{"compound": "CuTcCl₆ (copper technetium chloride)", "space_group": "C2/m", "method": "r2SCAN+rVV10 shifted to the HSE06 gap", "calculated absorption onset relative to the band gap [eV]": 0.36, "optical absorption edge at 10 μm⁻¹ (direct transitions only) [eV]": 3.29, "α_dir(589 nm) [per μm]": 0.00, "maximum theoretical PV efficiency for a 0.5-micrometer-thick absorber (direct absorption only) [%]": 12.7}
{"compound": "UI₂F", "space_group": "R3m", "method": "r2SCAN+rVV10 shifted to the HSE06 gap", "calculated absorption onset relative to the band gap [eV]": 0.27, "optical absorption edge at 10 μm⁻¹ (direct transitions only) [eV]": 2.42, "α_dir(589 nm) [per μm]": 0.57, "maximum theoretical PV efficiency for a 0.5-micrometer-thick absorber (direct absorption only) [%]": 16.8}
{"compound": "Cs2LiBi", "space_group": "Cmcm", "method": "r2SCAN+rVV10 shifted to the HSE06 gap", "calculated absorption onset relative to the band gap [eV]": 0.34, "optical absorption edge at 10 μm⁻¹ (direct transitions only) [eV]": 2.07, "α_dir(589 nm) [per μm]": 13, "maximum theoretical PV efficiency for a 0.5-micrometer-thick absorber (direct absorption only) [%]": 23.0}
{"compound": "Gd2O2Te", "space_group": "I4/mmm", "method": "r2SCAN shifted to the HSE06 gap", "calculated absorption onset relative to the band gap [eV]": 0.75, "optical absorption edge at 10 μm⁻¹ (direct transitions only) [eV]": 2.85, "α_dir(589 nm) [per μm]": 0.00, "maximum theoretical PV efficiency for a 0.5-micrometer-thick absorber (direct absorption only) [%]": 5.7}
{"compound": "AgInSiSe₄", "space_group": "I-4", "method": "r2SCAN+rVV10 shifted to the HSE06 gap", "calculated absorption onset relative to the band gap [eV]": 0.16, "optical absorption edge at 10 μm⁻¹ (direct transitions only) [eV]": 3.04, "α_dir(589 nm) [per μm]": 0.00, "maximum theoretical PV efficiency for a 0.5-micrometer-thick absorber (direct absorption only) [%]": 14.0}
{"compound": "Na₃TcO₄ (sodium technetium oxide)", "space_group": "P2/c", "method": "r2SCAN shifted to the HSE06 gap", "calculated absorption onset relative to the band gap [eV]": 0.19, "optical absorption edge at 10 μm⁻¹ (direct transitions only) [eV]": 1.75, "α_dir(589 nm) [per μm]": 17, "maximum theoretical PV efficiency for a 0.5-micrometer-thick absorber (direct absorption only) [%]": 22.6}
{"compound": "Fr₅PaO₅ (francium protactinium oxide)", "space_group": "C2/m", "method": "r2SCAN+rVV10 shifted to the HSE06 gap", "calculated absorption onset relative to the band gap [eV]": 0.65, "optical absorption edge at 10 μm⁻¹ (direct transitions only) [eV]": 4.68, "α_dir(589 nm) [per μm]": 0.00, "maximum theoretical PV efficiency for a 0.5-micrometer-thick absorber (direct absorption only) [%]": 5.9}
{"compound": "RbCaCrO₄ (rubidium calcium chromium oxide)", "space_group": "P2₁/m", "method": "r2SCAN+U shifted to the HSE06 gap", "calculated absorption onset relative to the band gap [eV]": 0.24, "optical absorption edge at 10 μm⁻¹ (direct transitions only) [eV]": 5.09, "α_dir(589 nm) [per μm]": 0.00, "maximum theoretical PV efficiency for a 0.5-micrometer-thick absorber (direct absorption only) [%]": 7.1}